| crystal | symmetry | theory | superconducting temperature by anisotropic Eliashberg theory [K] |
|---|---|---|---|
| titanium silicon carbide (Ti<sub>3</sub>SiC<sub>2</sub>) | P6<sub>3</sub>/mmc | anisotropic Eliashberg theory in PBEsol | 0.0 |